{"formula": "MgKBr3", "sg": "R-3", "xc": "r²SCAN+rVV10", "V/N [Å³/atom]": 31.1}
{"formula": "Mo3Se4S2", "sg": "P3m1", "xc": "r²SCAN+rVV10", "energy separation between the two highest valence bands [eV]": 0.12}
{"formula": "Cd5Se4S", "sg": "P3m1", "xc": "DD-RSH-CAM with spin-orbit coupling", "offset of the lowest direct gap above the band gap calculated with DD-RSH-CAM [eV]": 0.00}
{"formula": "Zn10Ag6Pd", "sg": "P-31m", "xc": "DFT-r2SCAN", "interband ε2 at 3 eV": 10, "interband ε2 at 5 eV": 3.1}
{"formula": "In4AgPt2", "sg": "R-3m", "xc": "DFT-HSE06", "lowest optical-branch frequency at the BZ center (negative for an imaginary mode) [1/cm]": 51.98}
{"formula": "Zn5Pd6", "sg": "Immm", "xc": "DFT-r2SCAN", "4d-projected local density of states at the Fermi level per eV per palladium atom": 0.11, "3d-projected local density of states at the Fermi level per eV per zinc atom": 0.006}
{"formula": "cobalt(II) iodate", "sg": "P2_1", "xc": "r²SCAN and HSE06", "remark": "signs depend on the cell's orientation", "piezoelectric matrix element d14 (strain-charge form) [pC/N]": -4.5, "piezoelectric matrix element d16 (strain-charge form) [pC/N]": -37.0, "piezoelectric matrix element d21 (strain-charge form) [pC/N]": 1.2, "piezoelectric matrix element d22 (strain-charge form) [pC/N]": -46.4, "piezoelectric matrix element d23 (strain-charge form) [pC/N]": 5.9, "piezoelectric matrix element d25 (strain-charge form) [pC/N]": -2.4}
{"formula": "Cs2PaO4", "sg": "I4/mmm", "xc": "DFT-r2SCAN", "magnetic moment [μB/atom]": 0.00}
{"formula": "SrB2O4", "sg": "Pbcn", "xc": "DFT-r2SCAN", "εs": 6.3}
{"formula": "RhMnZr2(110) surface", "sg": "P4/mmm", "case": "film thickness 4.5 Å", "xc": "DFT-HSE06", "remark": "doubtful: it includes the strain energy of another functional's geometry", "E_surf [J/m^2]": 2.25}
{"formula": "I-42d AgAlS2(101) on I-42d ZnSiAs2(101)", "xc": "DFT-HSE06", "remark": "this method missed its lab check", "valence band offset Ev(AgAlS2) − Ev(ZnSiAs2) [eV]": -0.95}
{"formula": "SnPt4Sr2As3", "sg": "P-4m2", "xc": "DFT-r2SCAN", "reflectance (λ = 450 nm) [%]": 36, "reflectance (λ = 550 nm) [%]": 46, "reflectance (λ = 633 nm) [%]": 51, "reflectance (λ = 650 nm) [%]": 53}